Simulation summary

Calculations on cubic CoV in Pm-3m, #221 with r²SCAN yield a magnetic moment per formula unit of 1.96 μB.